Calculated properties

compound & space group & system & functional & remark & result & expt. \\
\hline
tetragonal RuW4 & I4/mmm, tetragonal & - & PBEsol & - & lowest optical phonon frequency at Γ (imaginary shown as negative) 97.53 cm⁻¹ & - \\
trigonal AlGaNP & P3m1, trigonal & ε_[0001] = +4.5%, uniaxial & r²SCAN & - & lowest optical phonon frequency at Γ (imaginary shown as negative) 130.9 cm⁻¹ & - \\
Ge5C3 & Cm & - & HSE06 & - & lowest optical phonon frequency at Γ (imaginary shown as negative) 82.78 cm⁻¹ & - \\
AgCu5 & P4/mmm & +1.5% uniaxial strain along [110] & PBEsol & - & lowest optical phonon frequency at Γ (imaginary shown as negative) 82.82 cm⁻¹ & - \\
Ti4CSb2P & P-3m1 & - & PBEsol & - & lowest optical phonon frequency at Γ (imaginary shown as negative) 88.58 cm⁻¹; ρab (phonon-limited, 300 K) 57.33 μΩ·cm; phonon-limited resistivity along the c axis at 300 K 46.06 μΩ·cm; electron-phonon interaction constant lambda 0.554; electronic mean free path at T = 300 K 3.409 nm & - \\
tetragonal MgSO4 & I-4, tetragonal & - & HSE06 & - & lowest optical phonon frequency at Γ (imaginary shown as negative) 77.70 cm⁻¹ & - \\
tetragonal ZnNi6Mo & P4/mmm, tetragonal & - & r²SCAN & - & lowest optical phonon frequency at Γ (imaginary shown as negative) 146.6 cm⁻¹ & - \\
cubic GaIn3Sb4 & P-43m, cubic & - & r²SCAN & - & lowest optical phonon frequency at Γ (imaginary shown as negative) 41.66 cm⁻¹; average κL at 300 K 12.34 W m⁻¹ K⁻¹; average κL at 300 K (isotopically pure) 12.41 W m⁻¹ K⁻¹ & - \\
tetragonal SnCaTe2 & P4/mmm, tetragonal & - & SevenNet-l3i5 (machine-learned potential) & - & lowest optical phonon frequency at Γ (imaginary shown as negative) -53.90 cm⁻¹ & - \\
IrSnS & P21/c & - & SevenNet-0+D3(BJ) (machine-learned potential) & - & lowest optical phonon frequency at Γ (imaginary shown as negative) 48.21 cm⁻¹ & - \\
tetragonal CdZr2Mg2 & I4/mmm, tetragonal & constrained to the Mg2Zr2Zn lattice & r²SCAN & - & lowest optical phonon frequency at Γ (imaginary shown as negative) 109.5 cm⁻¹ & - \\
hexagonal Al3IrHf3Si2 & P-62m, hexagonal & - & MACE-MPA-0 (machine-learned potential) & - & lowest optical phonon frequency at Γ (imaginary shown as negative) 83.96 cm⁻¹ & - \\
monoclinic Ga2O3 & - & - & PBEsol & - & lowest optical phonon frequency at Γ (imaginary shown as negative) 106.0 cm⁻¹; average electronic part of the relative permittivity 4.178; directionally averaged long-wavelength refractive index 2.044 & electronic permittivity = 3.61, refractive index = 1.89 (β) \\
trigonal In2Au2MgSr & P-3m1, trigonal & - & r²SCAN & - & lowest optical phonon frequency at Γ (imaginary shown as negative) 44.55 cm⁻¹ & - \\
Mn5Mo & C2/m & - & PET-OMat-S (machine-learned potential) & - & lowest optical phonon frequency at Γ (imaginary shown as negative) 79.88 cm⁻¹ & - \\
tetradymite-type Sb2SeTe2 & - & +2.25% shear, axes [1-100] and [0001] & rVV10 & - & lowest optical phonon frequency at Γ (imaginary shown as negative) 41.17 cm⁻¹ & - \\
GeO2 & Pnma & - & SevenNet-0 (machine-learned potential) & - & lowest optical phonon frequency at Γ (imaginary shown as negative) 53.70 cm⁻¹ & - \\
orthorhombic WSnO5 & Amm2, orthorhombic & - & r²SCAN & doubtful & lowest optical phonon frequency at Γ (imaginary shown as negative) -237.7 cm⁻¹ & - \\
tetragonal ZnCo2Lu3 & P4/mmm, tetragonal & - & r²SCAN & - & lowest optical phonon frequency at Γ (imaginary shown as negative) 63.04 cm⁻¹ & - \\
wurtzite ZnO & P63mc & +3% shear strain between [1-100] and [11-20] & PET-OMat-S (machine-learned potential) & - & lowest optical phonon frequency at Γ (imaginary shown as negative) 95.26 cm⁻¹ & - \\
monoclinic Sn2Pb2Se2STe & Cm, monoclinic & (001) in-plane biaxial strain of +2% & PBEsol & doubtful: differences from other cells or methods may come from unequal k-meshes, smearings or other settings & lowest optical phonon frequency at Γ (imaginary shown as negative) -47.53 cm⁻¹ & - \\
MgCd4S5 & I-4m2 & - & PBEsol & - & lowest optical phonon frequency at Γ (imaginary shown as negative) 42.20 cm⁻¹; average electronic part of the relative permittivity 5.807; directionally averaged long-wavelength refractive index 2.410 & - \\
trigonal NbHfZrN3 & P3m1, trigonal & (0001) in-plane biaxial strain of -1.5% & PET-OMat-S (machine-learned potential) & - & lowest optical phonon frequency at Γ (imaginary shown as negative) 112.3 cm⁻¹ & - \\
tetragonal CoTaGe & P4/nmm, tetragonal & - & r²SCAN & - & lowest optical phonon frequency at Γ (imaginary shown as negative) 92.07 cm⁻¹ & - \\
tetragonal PtFr2H2 & I4/mmm, tetragonal & - & PBEsol & - & lowest optical phonon frequency at Γ (imaginary shown as negative) 20.87 cm⁻¹ & - \\
cubic In4Cu9 & P-43m, cubic & under an applied pressure of 10 GPa & r²SCAN & - & lowest optical phonon frequency at Γ (imaginary shown as negative) 10.40 cm⁻¹ & - \\
α-GeSe & Pnma & -1% biaxial strain in the (001) plane & r²SCAN+rVV10 & - & lowest optical phonon frequency at Γ (imaginary shown as negative) 35.72 cm⁻¹ & - \\
rhombohedral AlCuTe2 & R3m, rhombohedral & - & r²SCAN & - & lowest optical phonon frequency at Γ (imaginary shown as negative) 42.90 cm⁻¹ & - \\
monoclinic Zn4SrS5 & C2/m, monoclinic & - & r²SCAN & - & lowest optical phonon frequency at Γ (imaginary shown as negative) -114.8 cm⁻¹; average electronic part of the relative permittivity 7.177; directionally averaged long-wavelength refractive index 2.679 & - \\
Co2AlSi2 & P-3m1 & +0.75% biaxial strain in the (10-10) plane & r²SCAN & - & lowest optical phonon frequency at Γ (imaginary shown as negative) 215.3 cm⁻¹ & - \\
CaAl2P2 & R-3m & - & r²SCAN & - & lowest optical phonon frequency at Γ (imaginary shown as negative) 125.6 cm⁻¹; average κL at 300 K 19.97 W m⁻¹ K⁻¹; basal-plane (⊥ c) lattice thermal conductivity at T = 300 K 21.27 W m⁻¹ K⁻¹; lattice thermal conductivity parallel to c (300 K) 17.37 W m⁻¹ K⁻¹; average κL at 300 K (isotopically pure) 20.36 W m⁻¹ K⁻¹ & - \\
tetragonal Ni5Pt3 & I-4m2, tetragonal & - & EAM (force field) & - & lowest optical phonon frequency at Γ (imaginary shown as negative) 89.42 cm⁻¹ & - \\